Computed values

DFT-r2SCAN gives Ca5Ga2N4 (space group Cmce) (at 300 K) an ω at 50% κph accumulation (100 nm grains) of 80 cm^-1 and an ω at 90% κph accumulation (100 nm grains) of 229 cm^-1.

DFT-r2SCAN gives RuTa2O7F (space group Cmmm) (at 600 K) an ω at 50% κph accumulation (100 nm grains) of 105 cm^-1 and an ω at 90% κph accumulation (100 nm grains) of 376 cm^-1.

DFT-r2SCAN gives orthorhombic lead antimonate (space group #46) (at T = 300 K) an ω at 50% κph accumulation (100 nm grains) of 94 cm^-1 and an ω at 90% κph accumulation (100 nm grains) of 408 cm^-1.

DFT-r2SCAN predicts that Cu2SnS3 (dicopper tin trisulfide) (space group #36) (at T = 300 K) has an ω at 50% κph accumulation (100 nm grains) of 51 cm^-1 and an ω at 90% κph accumulation (100 nm grains) of 96 cm^-1.

DFT-r2SCAN predicts that Cr2GaNaO8 (space group #12) (at T = 300 K) has an ω at 50% κph accumulation (100 nm grains) of 74 cm^-1 and an ω at 90% κph accumulation (100 nm grains) of 267 cm^-1.

DFT-r2SCAN predicts that Pt2S3Tl (space group #164) (at T = 600 K) has an ω at 50% κph accumulation (100 nm grains) of 75 cm^-1 and an ω at 90% κph accumulation (100 nm grains) of 169 cm^-1.

DFT-r2SCAN gives AsAu3S3 (space group #161) (at T = 300 K) an ω at 50% κph accumulation (100 nm grains) of 33 cm^-1 and an ω at 90% κph accumulation (100 nm grains) of 119 cm^-1.

DFT-r2SCAN predicts that orthorhombic CaGe2O5 (at T = 600 K) has an ω at 50% κph accumulation (100 nm grains) of 90 cm^-1 and an ω at 90% κph accumulation (100 nm grains) of 317 cm^-1.

r²SCAN+U gives NiO10P2Ti2 (space group #14) (at T = 300 K) an ω at 50% κph accumulation (100 nm grains) of 90 cm^-1 and an ω at 90% κph accumulation (100 nm grains) of 269 cm^-1.

DFT-r2SCAN predicts that Mg(IO3)2 (magnesium iodate) (space group #4) (at T = 600 K) has an ω at 50% κph accumulation (100 nm grains) of 46 cm^-1 and an ω at 90% κph accumulation (100 nm grains) of 137 cm^-1.

DFT-r2SCAN predicts that Y3O4Br (space group Cmcm) (at 300 K) has an ω at 50% κph accumulation (100 nm grains) of 117 cm^-1 and an ω at 90% κph accumulation (100 nm grains) of 302 cm^-1.

DFT-r2SCAN predicts that BiCa2Na3O6 (space group #70) (at T = 300 K) has an ω at 50% κph accumulation (100 nm grains) of 70 cm^-1 and an ω at 90% κph accumulation (100 nm grains) of 222 cm^-1.